First-principles data

With HSEsol, we obtain for a BeCs2O2(010) slab [C2/m] (t_film = 11.7 Å) a surface ionization energy of 3.73 eV.
With r2SCAN meta-GGA, we obtain for marcasite FeS2 [Pnnm] an electron mass (along a) of 1.4 m_e, an electron mass (along b) of 1.5 m_e and an electron mass (along c) of 1.6 m_e.
Calculations on AuAgPt2 [P2/m] ((001) in-plane biaxial strain of +1%) with r2SCAN meta-GGA yield a lowest optical phonon at the zone centre (negative if imaginary) of 69.24 cm⁻¹.
Calculations on Ac3Ta2O2N5 [I4/mmm] with r2SCAN meta-GGA yield a formation energy of -2.12 eV/atom.
With r2SCAN+U, we obtain for Rb2CuNiO4 [Fdd2] a distance to the next valence band of its spin of 0.00 eV.
Calculations on an InBiNa2Se4(011) slab [P2/c] with r2SCAN meta-GGA yield a surface ionization energy of 4.96 eV.
With r2SCAN meta-GGA, we obtain for LaOHS [P21/m] a formation energy of -2.28 eV/atom.
Calculations on CrCsSb2S7 [C2] with r2SCAN meta-GGA yield an electron effective mass of 0.39 m_e.
With r2SCAN+rVV10, we obtain for a potassium hexachlorocadmate(10-11) slab [R-3c] (outermost layer K, subsurface Cl, from the bulk band edges) a surface ionization energy of 6.68 eV.
Calculations on Sn2S5 [C2/m] with GGA-PBEsol (remark: without LO-TO splitting) yield a highest zone-center phonon of 409 cm-1.
With r2SCAN+SOC, we obtain for negative charge carriers (e⁻) in cesium guanidinate [Pnma] a highest power factor over relaxation time (300 K) of 31 ×10¹⁰ W/(m K² s), a highest power factor over relaxation time (600 K) of 44 ×10¹⁰ W/(m K² s) and a highest power factor over relaxation time (900 K) of 49 ×10¹⁰ W/(m K² s).
With GGA-PBEsol, we obtain for Ga4Pd3AuSr2 [P-4m2] a formation energy of -0.69 eV/atom.